Simulation summary

Formula & Space group & Case & Functional & Strain perpendicular to the (0001) plane [%] \\
\hline
ordered In$_{1.5}$Al$_{0.5}$Se$_{3}$ & R3 & -1.5% (0001) biaxial strain & r2SCAN & 1.211 \\
La6CuAuAl6Si4 & P-62m & +3% biaxial strain in the (0001) plane & r2SCAN & -2.172 \\